Computed values

Formula	Symmetry	Theory	Remark	Magnetic moment per formula unit [μB]
TaV4Mn	No. 216	r2SCAN meta-GGA	-	0.74
cristobalite-like germanium(IV) selenide	No. 122	r2SCAN+rVV10	-	0.00
Cs2HfW3O12	R-3m	r2SCAN meta-GGA	-	0.00
Lu15Co16Ni17	No. 166	r2SCAN meta-GGA	the magnetic order is undecided	21.10
TaMnNi2	No. 123	r2SCAN meta-GGA	-	1.90
Li3MgZrNb3W4O24	No. 3	r2SCAN meta-GGA	-	0.00
FeAg2Cu3Sn6	No. 156	MVS	another spin order may be lower	2.50
FeCo2Pd2Pt	Cm	DFT (PBEsol)	another spin order may be lower	7.33
Sc6Mg2N	No. 225	r2SCAN meta-GGA	-	0.00
Sc3CoIn2	No. 123	DFT (PBEsol)	-	0.09
Hf2GeO6	No. 150	HSE06 hybrid DFT	-	0.00
BaPd2Sn2	P4/nmm	r2SCAN meta-GGA	-	0.00
Yb2Ta4C5	No. 164	r2SCAN meta-GGA	-	0.00
Ra2CaCu2HgO6	No. 123	r2SCAN meta-GGA	-	0.00
Au2InGaSe4	No. 23	r2SCAN+rVV10	-	0.00
SrSb2Te4	No. 152	r2SCAN+rVV10	-	0.00